Formula, Space group, Case, Functional, Average volume per atom [A^3/atom]
Li10N3Br, P-6m2, -, MACE-MPA-0+D3(BJ) (machine-learned potential), 12.3
SrSn2Te3, P-3m1, -, TPSS, 34.6
L12 Ni3Pt, -, -, r2SCAN, 11.9
NaCrTiS4, Cm, -, r2SCAN, 20.4
NbPtCu4, F-43m, +0.8% biaxial strain in the (110) plane, r2SCAN, 13.0
Mg6ZnO7, I4/mmm, +2.4% biaxial strain in the (110) plane, r2SCAN, 9.6
MnRh2Te2Se2, C2/m, -, r2SCAN, 21.6
MgCdPbSnTe4, P2/m, -, PBEsol, 29.5
Nb2Ru5GaSi2, P4/mbm, -, r2SCAN, 14.3
Fr2AgBiBr2Cl4, I4/mmm, -, optB86b-vdW, 32.9
Li2AgF3, P-3m1, at 4.5 GPa, r2SCAN, 9.4
Rb2BiHBr6, Cm, -, r²SCAN+rVV10, 32.8